Compound & Symmetry & Method & Electron effective mass m* [m0] \\
\hline
ordered AlAs₀.₂₅Sb₀.₇₅ & I-42m, no. 121 & HSE06 & 0.23 \\